| Formula | Symmetry | Method | Cell volume (15 atoms) [Å³] | Volume per atom [Å³] |
|---|---|---|---|---|
| Rb3PbNp2O9 | P-3m1 | r2SCAN+U | 241.3 | 16.09 |